* Ca2Cu4ZnGe3 (P-4m2): DFT-r2SCAN ρ × λ (worst axis) 17.3 ×10⁻¹⁶ Ω m²
* Zr2FeCo3 (P63/mmc): DFT-r2SCAN ρ × λ (worst axis) 29.8 ×10⁻¹⁶ Ω m²
* Gd2YMg3Rh2Cu (Amm2): DFT-r2SCAN ρ × λ (worst axis) 27.9 ×10⁻¹⁶ Ω m², current spin polarization -8 %
* Ni3Cu (Pmm2): DFT-r2SCAN ρ × λ (worst axis) 8.46 ×10⁻¹⁶ Ω m², current spin polarization 52 %
* Y6Cu5Au (Cmmm): DFT-r2SCAN ρ × λ (worst axis) 15.9 ×10⁻¹⁶ Ω m²
* LaSc2Cu4Al (R-3m): DFT-r2SCAN ρ × λ (worst axis) 28.5 ×10⁻¹⁶ Ω m²
* Pt2PdAl (P4/mbm): DFT-r2SCAN ρ × λ (worst axis) 14.4 ×10⁻¹⁶ Ω m²
* CaNiSi2 (P63/mmc): DFT-r2SCAN ρ × λ (worst axis) 16.4 ×10⁻¹⁶ Ω m²
* MgCu6Si2 (P4/mmm): DFT-r2SCAN ρ × λ (worst axis) 15.3 ×10⁻¹⁶ Ω m²
* LaAu3Ga2 (C2/m): DFT-r2SCAN ρ × λ (worst axis) 24.0 ×10⁻¹⁶ Ω m²
* Mn3Co (P4/mmm): DFT-r2SCAN ρ × λ (worst axis) 16.4 ×10⁻¹⁶ Ω m², current spin polarization 24 %
* Ca3AgIn (Cmcm): DFT-r2SCAN ρ × λ (worst axis) 23.8 ×10⁻¹⁶ Ω m²
* Y2PtSn2 (C2/m): DFT-r2SCAN ρ × λ (worst axis) 37.4 ×10⁻¹⁶ Ω m², current spin polarization 10 %
* ZrPd7Ge2 (I4/mmm): DFT-r2SCAN ρ × λ (worst axis) 33.5 ×10⁻¹⁶ Ω m²
* orthorhombic MnNiSi: DFT-r2SCAN ρ × λ (worst axis) 28.8 ×10⁻¹⁶ Ω m², current spin polarization 79 %
* Cr2NiRh6 (C2/m): DFT-r2SCAN ρ × λ (worst axis) 9.35 ×10⁻¹⁶ Ω m², current spin polarization 57 %